Rb5InI6 (C2/m, #12)
functional: r2SCAN+rVV10
CBM effective mass: 1.10 mₑ